Calculated properties

With DFT (r2SCAN), we obtain for AgPdCl2F4 (space group P-1) an electrons per atom (filled shells, F 2p) of 5.6 and a band centre from the Fermi level (filled shells, F 2p) of -3.28 eV.

With DFT (r2SCAN), we obtain for RbO2Cl (space group Cmcm) a lowest optical phonon at the zone centre (negative if imaginary) of 26.52 cm⁻¹, a mean electronic relative permittivity of 2.453 and a long-wavelength refractive index (mean over directions) of 1.566.

With r²SCAN+rVV10, we obtain for C24H28O11S2 (space group C2) a gap slope with pressure of -50.2 meV/GPa, a calculated gap slope with log volume of 0.62 eV, a calculated least direct gap slope with log volume of 0.55 eV and a hydrostatic bulk modulus of 12.3 GPa.

Calculations on ScAu2Ga (space group P63/mmc) with DFT (r2SCAN) yield an elastic constant (C11) of 192 GPa, an elastic constant (C12) of 108 GPa, an elastic constant (C13) of 76.7 GPa, an elastic constant (C33) of 208 GPa and an elastic constant (C44) of 40.9 GPa.

With DFT (r2SCAN), we obtain for YBi2TaO8 (yttrium bismuth tantalum oxide) (space group Cmmm) a calculated band gap of 0.00 eV.

When FeSi2 (beta-lebanite, Cmce) is measured, the formation enthalpy is -81.17 kJ/mol, or -0.2804 eV/atom. With hybrid DFT (HSE06), we obtain for FeSi2 (space group Fm-3m) (remark: doubtful: it includes the strain energy of another functional's geometry) an energy of formation of 0.23 eV/atom.

With HSE06 + spin-orbit coupling, we obtain for electron carriers in β-BaZn2As2 a highest power factor over relaxation time (with a coefficient of at least 100 microvolt per K, 900 K) of 15 ×10¹⁰ W/(m K² s).

With r²SCAN+rVV10, we obtain for Sr5P8 (space group C2/m) (at 600 K) a frequency below which heat is carried in 100 nm grains (50%) of 66 cm-1 and a frequency below which heat is carried in 100 nm grains (90%) of 131 cm-1.

With hybrid DFT (HSE06), we obtain for Cs2KCo3Se6 (cesium potassium cobalt selenide) (space group C2/m) (-1.2% biaxial strain in the (100) plane) a lowest optical phonon at the zone centre (negative if imaginary) of 53.71 cm⁻¹.

With DFT-PBEsol, we obtain for TiAsTe (space group Immm) a density of 7.10 g/cm³, an energy above competing phases of -50 meV/atom and a states at Fermi level of 0.12 per eV per atom.

With r²SCAN+rVV10, we obtain for AgOF2 (space group C2) a net moment of 0.00 μB/atom.

With r²SCAN+rVV10, we obtain for ordered Cs1.5Rb0.5CuP (space group Pm) a field gradient Vzz (Rb) of -1.80 ×10²¹ V/m², a field gradient's asymmetry (Rb) of 0.20, a quadrupole coupling size (Rb) of 5.81 MHz, a highest NQR line (Rb) of 2.93 MHz, a field gradient Vzz (Cu) of -10.8 ×10²¹ V/m² and a field gradient's asymmetry (Cu) of 0.12.